Computed values

tetragonal Mg4Sb2O in I4/mmm, #139
functional: SevenNet-l3i5 (machine-learned potential)
cell volume V (Z = 2): 272.6 Å³
volume per atom: 19.47 Å³

Pr2SnSb4 in Immm
functional: r2SCAN
volume of the unit cell (Z = 2): 436.9 Å³

orthorhombic Al2W3O12 in Pbcn, #60
functional: SCAN
unit cell volume (68 atoms): 1035 Å³

hexagonal In2GaAlO6 in P-6m2, #187
functional: PBE+D3
volume of the unit cell (10 atoms): 115.9 Å³

cubic Cu in Fm-3m, #225
functional: LDA
conventional cell volume (4 atoms): 43.83 Å³

tetragonal Ta5Ga3 in I4/mcm, #140
functional: r2SCAN
unit cell volume (Z = 4): 532.2 Å³

cubic Li2AgSn in Fm-3m, #225
functional: r2SCAN-L
unit-cell volume: 275.3 Å³
number of formula units Z: 4

HfNbN2 in P-6m2
functional: SevenNet-0 (machine-learned potential)
volume of the unit cell: 45.02 Å³
number of atoms in the cell: 4

cubic perovskite CsPbCl3
functional: PBE
conventional cell volume (Z = 1): 188.3 Å³

Sr2CuGeSi2 in Fmmm
functional: r2SCAN
unit-cell volume (Z = 8): 1104 Å³

hexagonal Li4NbS2Cl3 in P63/mmc, #194
functional: r2SCAN+rVV10
volume of the unit cell (Z = 2): 315.0 Å³

Hg2Zn3S3Te2 in R3m
functional: MACE-MPA-0 (machine-learned potential)
unit-cell volume (hexagonal axes, 30 atoms): 802.5 Å³

hexagonal NbSiC2 in P63mc, #186
functional: PBE
unit-cell volume (8 atoms): 99.31 Å³

trigonal SnB2O3F2 in P31m, #157
functional: r2SCAN+rVV10
volume of the conventional unit cell (Z = 1): 81.78 Å³
volume per atom: 10.22 Å³

rock-salt SnS in Fm-3m
functional: optB86b-vdW
conventional cell volume (8 atoms): 195.7 Å³

monoclinic Al2SbBr in Cm, #8
functional: PBE+D3(BJ)
cell volume (Z = 6): 666.4 Å³
volume per atom: 27.77 Å³